According to EAM (force field), Ti3Mo5 (Cmmm) has a cell volume per atom of 16 Å³ per atom.

According to r2SCAN+rVV10, Cu2ZrBr6 (R-3) has a convex hull distance ΔE_hull of 33 meV/atom, an atomization energy per atom of 3.57 eV per atom and a D_calc of 4.82 g/cc.

According to DFT-r2SCAN, La2Cu3Au (No. 69) has a DOS at E_F of 0.58 per eV per atom.

According to r2SCAN+rVV10 and r2SCAN, Sr2B2S5 (P1) (remark: signs depend on the cell's orientation) has a piezoelectric charge coefficient d11 of 4.0 pC/N, a piezoelectric charge coefficient d12 of -0.4 pC/N, a piezoelectric charge coefficient d13 of 3.2 pC/N, a piezoelectric charge coefficient d14 of 2.0 pC/N, a piezoelectric charge coefficient d15 of 6.1 pC/N and a piezoelectric charge coefficient d16 of 8.5 pC/N.

At the r2SCAN+rVV10 level, Rb2HgPaCl6 (R3) shows a heat of formation of -2.0 eV per atom.

At the DFT-r2SCAN level, ordered YSn0.5Si0.5 (No. 11) shows a stiffness matrix element C46 of 19.3 GPa.

At the DFT-r2SCAN level, Ti2CrCu (No. 123) shows a magnetization of 0.18 T and a spin polarization ratio at the Fermi level of -24 %.

At the DFT (LDA) level, BaIrGe2 (No. 166) shows a cell volume per atom of 22 Å³ per atom.

According to r2SCAN+rVV10, ThP2S6 (No. 84) has a heat of formation of -1.0 eV per atom.

According to DFT-r2SCAN, YCoGa3Ge (No. 107) has an Y 4d projected DOS at the Fermi level (states/eV per Y atom) of 0.29, a Co 3d projected DOS at the Fermi level (states/eV per Co atom) of 0.50, a Ga 4s projected DOS at the Fermi level (states/eV per Ga atom) of 0.031, a Ga 4p projected DOS at the Fermi level (states/eV per Ga atom) of 0.13, a Ge 4s projected DOS at the Fermi level (states/eV per Ge atom) of 0.019 and a Ge 4p projected DOS at the Fermi level (states/eV per Ge atom) of 0.15.

At the DFT-HSE06 level, C7H9N3O (No. 14) shows a calculated E_gap of 3.7 eV.

According to DFT-r2SCAN, CdZn2SSe2 (No. 8) (under uniaxial strain of +1% in the [100] direction) has a cell volume per atom of 24 Å³ per atom.

At the DFT-r2SCAN level, Ba3AgAu2 (No. 65) shows a shear modulus μ of 13.7 GPa, a Young's modulus of 36.0 GPa, a Poisson's coefficient ν of 0.32, a D_calc of 7.84 g/cc, a bulk modulus of elasticity of 32.9 GPa and a Ranganathan–Ostoja-Starzewski anisotropy index of 0.05.

According to r2SCAN shifted to the HSE06 gap, Sr3PtGa10O20 (No. 12) has a refractive index at 589 nm nearly parallel to a* of 1.83, an index of refraction along b at a wavelength of 589 nm of 1.86 and a refractive index (589 nm, 3° from c) of 1.89.

At the DFT-r2SCAN level, TiNbSbO6 (No. 1) shows a B_0 of 80 GPa.

According to DFT-r2SCAN, Pt4AlGa3Ge4 (No. 215) (under uniaxial strain of -2% in the [001] direction) has a wavenumber of the lowest-lying optical phonon at the Brillouin zone centre (negative if imaginary) of 81.79 cm⁻¹.

According to DFT-r2SCAN, Sr2RuGa3 (No. 194) (remark: metallic, and in good metals electrons carry most of the heat) has a ratio of bulk to shear moduli (K/G) of 1.51, a P-wave velocity V_P of 4.12 km s⁻¹, a transverse wave speed c_T of 2.44 km s⁻¹, a mean sound velocity v_m of 2.70 km s⁻¹, a θ_D of 289 K and a lower limit of lattice thermal conductivity of 0.64 W/mK.

According to r2SCAN+rVV10 with HSE06 band edges, a manganese dopant on a magnesium site in MgCd2ZnTe4 (No. 82) (defect formation energy minimized over growth conditions) has a charge-state -1 formation energy (E_F at the VB maximum) of 2.72 eV.

In experiments on Dy (P63/mmc), a = 3.592, c = 5.655 Å. According to RPBE, hcp Dy (P63/mmc) has a cell parameter a of 3.676 Å and a unit-cell edge length c of 5.707 Å.

At the DFT-r2SCAN level, Ti2RuCu (No. 123) shows an average QTAIM atomic volume of Ti of 10.0 Å³, an average QTAIM atomic volume of Ru of 20.4 Å³ and an average QTAIM atomic volume of Cu of 17.0 Å³.

According to r2SCAN+rVV10, Pd(NO3)2 (P21/c) has a phonon cutoff frequency of 1575 cm⁻¹, a zone-center wavenumber ν_LO of the highest longitudinal mode of 1572 cm⁻¹, a phonon band centre of 571 cm⁻¹, a T_D derived from the average phonon frequency of 1095 K, a largest phonon band gap of 300 cm⁻¹ and a vibrational zero-point energy of 106.2 meV/atom.

At the DFT-r2SCAN level, Mg2Ir6B (No. 225) shows a DOS at E_F of 0.71 per eV per atom.

According to DFT-HSE06, Ra2CdSeO6 (No. 225) has a calculated minimum direct band gap of 1.449 eV, a Voigt–Reuss–Hill shear modulus of 55.98 GPa, a Hill-averaged Young's modulus of 145.5 GPa, an elastic stiffness c11 of 173.1 GPa, an elastic stiffness c12 of 95.28 GPa and an elastic stiffness c44 of 71.46 GPa.

According to DFT-r2SCAN, Sr2Al (I4/mmm) has an electric field gradient V_zz at Sr of 0.37 ×10²¹ V/m², an asymmetry parameter of the electric field gradient at Sr of 0.00, a magnitude of the Sr quadrupole coupling constant of 2.75 MHz, a highest zero-field quadrupole resonance frequency of the Sr nuclei of 0.459 MHz, an electric field gradient V_zz at Al of -0.67 ×10²¹ V/m² and an asymmetry parameter of the electric field gradient at Al of 0.00.